CSi7 (space group No. 215); DFT-LDA; cell volume 134.0 Å³; number of formula units Z 1